formula & symmetry & theory & result \\
\hline
monoclinic SnGeTe$_2$S$_2$ & C2, no. 5 & HSE06 & cell volume 396.5 Å³; number of formula units Z 2 \\
CeU3O8 & Cmmm & r2SCAN+U & cell volume (Z = 2) 328.6 Å³ \\
tetragonal Hg$_2$SnGeP$_4$ & I$\bar{4}$, no. 82 & r2SCAN & cell volume 382.3 Å³; number of formula units Z 2; volume per atom 23.90 Å³ \\
monoclinic lithium hafnium oxide (Li$_2$HfO$_3$) & C2/c, no. 15 & r2SCAN & cell volume (24 atoms) 238.6 Å³; volume per atom 9.940 Å³ \\
rhombohedral indium aluminum oxide (InAlO$_3$) & R32, no. 155 & PBE & cell volume (hexagonal axes, Z = 6) 327.0 Å³ \\
B27 TiSi & - & PBEsol & cell volume 116.0 Å³; number of atoms in the cell 8 \\
CsCl-type RuSi & - & PBEsol & cell volume 24.65 Å³; number of atoms in the cell 2 \\
monoclinic Ho$_2$CrO$_2$S$_4$ & P2$_1$/m, no. 11 & r2SCAN+rVV10 & cell volume (Z = 8) 1338 Å³ \\
GdIn3 & Pm-3m & r2SCANh & cell volume 99.36 Å³; number of atoms in the cell 4; volume per atom 24.84 Å³ \\
tetragonal Zr$_4$AuGa intermetallic & P4/mcc, no. 124 & PET-OMat-S (machine-learned potential) & cell volume (12 atoms) 250.8 Å³ \\
hexagonal NbRh$_5$ intermetallic & P$\bar{6}$2m, no. 189 & PBE & cell volume 87.48 Å³; number of formula units Z 1 \\
monoclinic cesium potassium sodium iodide (CsKNaI$_3$) & P2$_1$/m, no. 11 & r2SCAN+rVV10 & cell volume 533.6 Å³; number of formula units Z 2 \\
trigonal InGeTe$_3$ & P$\bar{3}$1m, no. 162 & r2SCAN+D3(BJ) & cell volume (10 atoms) 321.4 Å³ \\
NpNi4Zn & F-43m & r2SCAN & cell volume 321.6 Å³; number of atoms in the cell 24; volume per atom 13.40 Å³ \\
cubic CaTeF$_6$ & Fm$\bar{3}$m, no. 225 & r2SCAN & cell volume 649.6 Å³; number of formula units Z 4 \\
tetragonal lithium magnesium chloride (Li$_6$MgCl$_8$) & P$\bar{4}$2m, no. 111 & r2SCAN & cell volume (15 atoms) 328.8 Å³ \\